First-principles data

[r2SCAN] ordered TiNiRhGa0.5Al0.5 [P-4m2]: real part of the dielectric constant at a wavelength of 633 nm = 11, ε″(633 nm) = 22
[r2SCAN] Ca4IrO6 [R-3c]: real part of the dielectric constant at a wavelength of 633 nm = 5.2, ε″(633 nm) = 0.00
[r2SCAN] TiTaCrRh [P4mm]: real part of the dielectric constant at a wavelength of 633 nm = 5.5, ε″(633 nm) = 33
[r2SCAN] Ba3Pd4Ag2 [C2/m]: real part of the dielectric constant at a wavelength of 633 nm = 0.94, ε″(633 nm) = 12
[r²SCAN+rVV10] La4S3 [R-3m]: real part of the dielectric constant at a wavelength of 633 nm = -3.2, ε″(633 nm) = 4.4
[r2SCAN] Sr5Mg3 [P4/mmm]: real part of the dielectric constant at a wavelength of 633 nm = -6.0, ε″(633 nm) = 4.5
[r2SCAN] Rh4PdPt2 [R-3m]: real part of the dielectric constant at a wavelength of 633 nm = -32, ε″(633 nm) = 25
[r2SCAN] Mg6PtAu [R-3m]: real part of the dielectric constant at a wavelength of 633 nm = 2.3, ε″(633 nm) = 24
[r2SCAN] Ca2Pd2In3 [C2/m]: real part of the dielectric constant at a wavelength of 633 nm = -6.3, ε″(633 nm) = 14
[r2SCAN] ordered Mg0.25Zn0.75Rh [R-3m]: real part of the dielectric constant at a wavelength of 633 nm = -2.4, ε″(633 nm) = 9.8
[r2SCAN] Ta3WB4 [Amm2]: ε″(633 nm) = 22
[r2SCAN] tetragonal FeSi2: real part of the dielectric constant at a wavelength of 633 nm = 17, ε″(633 nm) = 16
[r2SCAN] Mg3Pd4Sn [I4/mmm]: real part of the dielectric constant at a wavelength of 633 nm = -7.9, ε″(633 nm) = 5.0
[r²SCAN+rVV10] Ca4SbAs2 [I-42d]: real part of the dielectric constant at a wavelength of 633 nm = 6.1, ε″(633 nm) = 0.37
[r2SCAN] Nb5Ir [Cmmm]: real part of the dielectric constant at a wavelength of 633 nm = -15, ε″(633 nm) = 33
[r2SCAN] antiperovskite Mn3ZnN [Pm-3m]: real part of the dielectric constant at a wavelength of 633 nm = 3.3, ε″(633 nm) = 20